Simulation summary

LaY2Ni2Au2 (P-1) by PBEsol => unit cell volume 297.2 Å³, number of formula units Z 2, volume per atom 21.23 Å³
LiBa2CuO4 (P4/mmm) by MACE-MPA-0 (machine-learned potential) => unit cell volume 127.3 Å³, number of formula units Z 1
La2Rh2Zn (C2/c) by r2SCAN+D3(BJ) => unit cell volume 431.2 Å³, number of formula units Z 4
SrMgScCd (P4mm) by LDA => unit cell volume (4 atoms) 102.8 Å³, volume per atom 25.70 Å³
ScCoGe (Pnma) by r2SCAN => unit cell volume 184.8 Å³, number of formula units Z 4
fcc zirconium by EAM (force field) => unit cell volume 93.06 Å³, number of atoms in the cell 4
TlEuW2O8 (C2/c) by r2SCAN => unit cell volume 657.6 Å³, number of formula units Z 4, volume per atom 13.70 Å³
D022 titanium trialuminide by r2SCAN => unit cell volume 125.6 Å³, number of formula units Z 2
Rb2AgP (Cmcm) by r2SCAN => unit cell volume 500.8 Å³, number of atoms in the cell 16
KMgSb (P4/nmm) by r2SCAN => unit cell volume (Z = 2) 191.1 Å³
TiZrO4 (R-3m) by PET-OMat-S (machine-learned potential) => unit cell volume (hexagonal axes, 36 atoms) 371.5 Å³, volume per atom 10.32 Å³
Co2PdGeSi2 (P4/mmm) by PBEsol => unit cell volume 72.61 Å³, number of atoms in the cell 6
Ca8Mg2Sn (Immm) by r2SCAN => unit cell volume (22 atoms) 787.8 Å³
Rb2YScSe4 (P2/m) by vdW-DF2 => unit cell volume (8 atoms) 249.4 Å³
PtRh3 (Pmm2) by HSE06 => unit cell volume 55.94 Å³, number of atoms in the cell 4
UWB4 (Cmmm) by r2SCAN => unit cell volume (Z = 4) 253.9 Å³